| Formula | Symmetry | Case | Functional | Film's refractive index n at 248 nm | Film's extinction coefficient k at 248 nm |
|---|---|---|---|---|---|
| VW2B6 | R-3m, #166 | gap: HSE06, wavelength: 248, period: 100, width: 30, height: 150 | r2SCAN, with independent particles | 2.61 | 1.91 |